DFT results

Within PBEsol with the coupling to phonons, Pd2AgHg in I4/mmm is found to have a Sommerfeld coefficient γ of 2.58 mJ/(mol K²).